First-principles data

| crystal | space group | method | density of states at the Fermi level [per eV per atom] |
|---|---|---|---|
| K3Pb2CeSe6 | C2/m, monoclinic | r2SCAN+rVV10 | 0.57 |
| ScV3B8 | P6/mmm, hexagonal | DFT (r2SCAN) | 0.29 |
| Zr3Pd4As4 | Pm, monoclinic | DFT (r2SCAN) | 0.11 |